Simulation summary

InGdBa₂Se₅ (#36) / r2SCAN+D4 (remark: in its own antiferromagnetic order) / net magnetic moment 0.00 μB/formula unit
PtLu₂Si₃ (#191) / r2SCAN / net magnetic moment 0.00 μB/formula unit
ReLi₂I₆ (#162) / MGGAC (remark: not the ground state) / net magnetic moment 3.01 μB/formula unit
Al₃CuTi₂ (#166) / LDA / net magnetic moment 0.00 μB/formula unit
Mg₃₀CuCaO₃₂ (#123) / r2SCAN+U / net magnetic moment 0.00 μB/formula unit
Ni₂PdCo (#12) / PBE (remark: another spin order may be lower) / net magnetic moment 3.43 μB/formula unit
PtAl2V2Te7 (P-3m1) / r2SCAN+rVV10 / net magnetic moment 0.00 μB/formula unit
VMgO₂ (#13) / r2SCAN / net magnetic moment 0.00 μB/formula unit
NbTiHf₂O₈ (#8) / r2SCAN+rVV10 (remark: another spin order may be lower) / net magnetic moment 0.63 μB/formula unit
Ir₂Sc₇S₂ (#44) / r2SCAN / net magnetic moment 0.00 μB/formula unit
LaB₃C₃ clathrate / r2SCAN / net magnetic moment 0.00 μB/formula unit
Li8NiO5F (P63) / r2SCAN / net magnetic moment 0.00 μB/formula unit
Na4RuIrO6 (C2) / PBE0@PBE (remark: another spin order may be lower) / net magnetic moment 3.0 μB/formula unit
LiKTe (#194) / HSE06+D3 / net magnetic moment 0.00 μB/formula unit
Hg₂CdO₆S (#2) / r2SCAN+rVV10 / net magnetic moment 0.00 μB/formula unit
PuZn₂Br₈ (#12) / r2SCAN+rVV10 / net magnetic moment 0.00 μB/formula unit
AuHgNa₂Br₆ (#1) / r2SCAN+rVV10 / net magnetic moment 0.00 μB/formula unit
YSb₃Te₆ (#160) / r2SCAN+rVV10 / net magnetic moment 0.00 μB/formula unit
TiHfSe₄ (#10) / HSE06+D3 / net magnetic moment 0.00 μB/formula unit
RhNiK₂O₆ (#15) / r2SCAN+U / net magnetic moment 0.00 μB/formula unit
EuMoN3 (Pm-3m) / PBE / net magnetic moment 6.12 μB/formula unit
PtCo₂Ni (#123) / PBEsol / net magnetic moment 4.66 μB/formula unit
GaCo₄Y (#216) / HSE06 / net magnetic moment 7.21 μB/formula unit
FeMo₆Ta₅ (#71) / r2SCAN / net magnetic moment 1.69 μB/formula unit